{"formula": "ZrTa3N6", "sg": "P2_1/m, monoclinic", "xc": "r2SCAN+DMFT at 600 K, paramagnetic", "ratio of the DMFT effective mass to the band mass": 1.04, "Sommerfeld coefficient γ per formula unit from DMFT [mJ/(mol K²)]": 3.3, "instantaneous on-site magnetic moment m_inst (DMFT) [Bohr magnetons]": 1.429, "long-time local moment from DMFT [Bohr magnetons]": 0.07, "DMFT-calculated electronic gap of the paramagnet [eV]": 0.0}